Compound  Symmetry  Functional  Magnetic moment [μB/atom]
Yb6TeO12  R-3  r²SCAN  0.00